Simulation summary

1. amorphous Ta2O5, interstitial Ti: HSE06 (remark: this method missed its lab check; a learned potential made the glass) standard deviation over sites of the vertical charge transition level above the VBM, charge +4 to +3 0.35 eV, standard deviation over sites of the vertical charge transition level above the VBM, charge +3 to +4 0.38 eV, standard deviation over sites of the vertical charge transition level above the VBM, charge +2 to +3 0.45 eV
2. amorphous ZrO2, Se on Zr's site: HSE06 (remark: this method missed its lab check; a learned potential made the glass) standard deviation over sites of the vertical charge transition level above the VBM, charge +2 to +1 0.27 eV, standard deviation over sites of the vertical charge transition level above the VBM, charge +1 to +2 0.32 eV, standard deviation over sites of the vertical charge transition level above the VBM, charge +1 to 0 0.32 eV, standard deviation over sites of the vertical charge transition level above the VBM, charge -1 to 0 0.23 eV